Formula & Symmetry & System & Method & Lowest Γ-point phonon frequency excluding acoustic modes (imaginary reported as negative) [cm⁻¹] \\
\hline
Sc$_{2}$PC & No. 166 & - & DFT (PBEsol) & 212.2 \\
Ca$_{2}$Pd$_{4}$SiGeSb$_{2}$ & No. 38 & cell parameters taken from Ca$_{2}$Pd$_{4}$SiGeAs$_{2}$ & DFT (r2SCAN) & 55.80 \\
AgCu$_{2}$AsTe$_{4}$ & No. 121 & under biaxial strain of +1.6% in the (001) plane & DFT (PBEsol) & 35.49 \\
Au2HgSiS2Se2 & Fmm2 & - & WC & -29.77 \\
La2CuSi & Pmm2 & - & DFT (PBEsol) & 48.92 \\
TaSn$_{2}$S$_{2}$Se$_{4}$ & No. 156 & - & r2SCAN+rVV10 & 19.03 \\
Al$_{4}$NP$_{2}$Bi & No. 25 & - & DFT (r2SCAN) & 45.03 \\
LaCu$_{6}$As$_{2}$ & No. 123 & - & PET-OMAD-S (machine-learned potential) & 54.12 \\